At the LDA level, AuCu3-type LaSn3 shows a conventional cell volume (Z = 1) of 103.2 Å³.